Cs₂NaAlSb₂ (Ibam) by r2SCAN+rVV10 → electron density-of-states effective mass 0.85 m0, 300 K effective density of conduction-band states N_C 2e+19 cm⁻³, energy distance from the lowest conduction band to the next 0.26 eV, m_h* 1.6 m0, density-of-states mass m_d* for holes 3.2 m0, valence-band effective DOS at 300 K 1.4e+20 cm⁻³
SrCuSbOSe₂ (P2₁/m), substitutional N on the O site (N_O) by DD-RSH-CAM → transition level ε(0/-1) measured from the VBM 0.06 eV, transition level ε(0/-1) measured down from the CBM 2.06 eV
Sr₃Ni₄As₄ (Immm) by r2SCAN → density of states at the Fermi energy 0.61 per eV per atom
gamma-GaSe (R3m), substitutional Sb on the Se site (Sb_Se), 3a site, fractional coordinates 0, 0, 0.29, growth limit where the defect forms most readily by r2SCAN+rVV10 with HSE06 band edges → formation energy E_f of the defect with charge 0 for a Fermi level at the top of the valence band 1.45 eV, formation energy E_f of the defect with charge -1 for a Fermi level at the top of the valence band 1.59 eV
LuBiO₄ (C2/c) by r2SCAN → mean atomic volume 13 Å³ per atom
Ga₂AlAsTe₃(010) (Cm), Ga₂AlAsTe₃-terminated, with Ga₂AlAsTe₃ beneath, from the bulk band edges by HSE06 → surface IP 4.9 eV
Ca2NiMnO6 (P312), at 300 K by r2SCAN+U → median velocity of phonons carrying heat along the worst-conducting direction 2.6 km/s, median lifetime of phonons carrying heat along the worst-conducting direction 9.2 ps
Cs2Ru(NO)(C2O4)Cl3 (P-1) by r2SCAN → elastic constant C44 9.3 GPa, elastic constant C55 8.3 GPa, elastic constant C66 5.2 GPa, elastic constant C14 3.5 GPa, elastic constant C15 1.7 GPa, elastic constant C16 0.1 GPa
Hf₃Zr₂Sn (Cmmm) by r2SCAN → ω_p 2.84 eV, rms electron group velocity at E_F 3.31 ×10⁵ m/s, product of electrical resistivity ρ and carrier mean free path λ 21.0 ×10⁻¹⁶ Ω m², smallest intraband plasma frequency 2.30 eV, highest plasma frequency ω_p in any direction 3.27 eV, ρ × λ (best axis) 16.4 ×10⁻¹⁶ Ω m²
Sc₂SiSe (Cmcm) by r2SCAN+rVV10 → formation energy from the elements -1.4 eV per atom
ZnSi0.125Ge0.875N2 (Pna21), random alloy by HSE06 → calculated band gap 3.5 eV
Ba₂PO₃N (Pnma) by r2SCAN → electron density-of-states effective mass 2.1 m0, 300 K effective density of conduction-band states N_C 7.8e+19 cm⁻³, energy distance from the lowest conduction band to the next 0.02 eV, m_h* 1.5 m0, density-of-states mass m_d* for holes 3.4 m0, valence-band effective DOS at 300 K 1.6e+20 cm⁻³
RbTl₂TaSe₄ (I-42m) by r2SCAN+rVV10 → E_hull 6 meV per atom, E_coh per atom 3.98 eV per atom, density 6.48 g/cm3, ΔH_f (incl. SOC) -0.861 eV per atom
C2/c LaNbO4(22-1) on P-3m1 CaMg2As2(10-11), fit 2 by r2SCAN+rVV10 with HSE06 band edges → barrier height for holes going from LaNbO₄ to CaMg₂As₂ -3.90 eV, barrier height for electrons going from CaMg₂As₂ to LaNbO₄ -0.477 eV
single-layer WSSe (Se side down) contacted by In(101) by r2SCAN+rVV10 with HSE06 band edges (remark: this method failed a lab check: a barrier's change between two contacts, against spectra) → n-type SBH 0.677 eV, p-type SBH 1.253 eV
Ni2AlSi (Fm-3m), (110) surface, no spin by r2SCAN → WF 4.8 eV